Calculated properties

Al3PAs2 (space group I-4m2)
functional: DFT (LDA)
cell volume V: 258.2 Å³
number of atoms in the cell: 12
volume per atom: 21.52 Å³

Td-IrTaTe₄
functional: optB88-vdW
cell volume V (24 atoms): 653.0 Å³

Br₂F₂PbSn (space group Pm)
functional: r2SCAN+rVV10
cell volume V: 156.9 Å³
number of formula units Z: 1

ordered Sr₀.₅Ca₀.₅ (space group R3̄m)
functional: PET-OMat-S (machine-learned potential)
cell volume V (hexagonal axes): 290.1 Å³
number of atoms in the cell: 6

AgNbO₅Ti (space group P1̄)
functional: r2SCAN+rVV10
cell volume V (16 atoms): 198.9 Å³
volume per atom: 12.43 Å³

Ge₉Si₃Sn₄ (space group P3m1)
functional: DFT-r2SCAN
cell volume V: 403.3 Å³
number of formula units Z: 1
volume per atom: 25.20 Å³

Al₃AsInP₃ (space group Pmm2)
functional: DFT-r2SCAN
cell volume V (8 atoms): 178.6 Å³
volume per atom: 22.32 Å³

Sn5Pb4Si3 (space group P3m1)
functional: DFT-r2SCAN
cell volume V: 396.4 Å³
number of atoms in the cell: 12

PbS₄Sc₂ (space group Pnma)
functional: DFT-HSE06
cell volume V: 604.5 Å³
number of formula units Z: 4

H₆Mg₂Sr (space group P4/mmm)
functional: DFT-PBEsol
cell volume V (Z = 1): 112.7 Å³

HfO₆Sr₂Ti (space group Amm2)
functional: DFT-r2SCAN
cell volume V: 261.0 Å³
number of atoms in the cell: 20

Cr2Mn3Al (space group P4/mmm)
functional: rMS-RPBEl
cell volume V: 67.39 Å³
number of atoms in the cell: 6

cubic double perovskite Ba₂O₆UZn
functional: DFT-r2SCAN
cell volume V (40 atoms): 592.4 Å³
volume per atom: 14.81 Å³

Al₂Bi₈CrO₃₆Si₉ (space group Pm)
functional: DFT-r2SCAN
cell volume V (56 atoms): 787.9 Å³

FeGe₂Mn₄N₂V (space group I422)
functional: DFT-PBEsol
remark: doubtful
cell volume V: 211.0 Å³
number of formula units Z: 2

CdS (space group P6₃mc)
functional: Stillinger-Weber (force field)
cell volume V: 298.0 Å³
number of atoms in the cell: 12

AlCaIr (space group Pbcm)
functional: DFT-r2SCAN
cell volume V: 242.5 Å³
number of formula units Z: 4

Ti3TeSe (space group Cmcm)
functional: rVV10
cell volume V (20 atoms): 425.3 Å³

GeHfO₃ (space group R3m)
functional: SG4
cell volume V (hexagonal axes): 207.0 Å³
number of atoms in the cell: 15

AuCoCu (space group P3m1)
functional: DFT-PBE
cell volume V: 41.96 Å³
number of atoms in the cell: 3
volume per atom: 13.99 Å³

MnTaTi (space group Imma)
functional: DFT-r2SCAN
cell volume V: 192.7 Å³
number of atoms in the cell: 12

WNb2Pt (space group Amm2)
functional: DFT-r2SCAN
cell volume V: 267.2 Å³
number of formula units Z: 4

Br₂Cd (space group P3m1)
functional: rVV10
cell volume V (9 atoms): 264.9 Å³

FeNb₈ (space group I4/mmm)
functional: DFT-PBEsol
cell volume V (Z = 2): 298.5 Å³

As₅Cd₄P₃ (space group P1)
functional: DFT-HSE06
cell volume V: 312.7 Å³
number of formula units Z: 1

Mg₂SSe (space group P3m1)
functional: PET-OMat-S (machine-learned potential)
cell volume V: 99.84 Å³
number of formula units Z: 1

Pt₄S₈SeSn₄Te₇ (space group P3m1)
functional: PBE+D3(BJ)
cell volume V: 545.6 Å³
number of formula units Z: 1

C₈H₄Br₂O₂ (space group C2/c)
functional: r2SCAN+rVV10
cell volume V: 810.9 Å³
number of formula units Z: 4
volume per atom: 12.67 Å³

2H-AlCuO₂ (space group P6₃/mmc)
functional: rigid-ion Morse (force field)
cell volume V: 78.72 Å³
number of atoms in the cell: 8

Cu₂O₂S₂Sr₂Zn (space group I4/mmm)
functional: DFT-r2SCAN
cell volume V (18 atoms): 283.0 Å³

BiCu (space group R3̄m)
functional: DFT-PBEsol
cell volume V (hexagonal axes, Z = 3): 126.3 Å³

Li2ZrCl6 (space group R-3)
functional: r2SCAN+D3(BJ)
cell volume V (hexagonal axes): 603.7 Å³
number of atoms in the cell: 27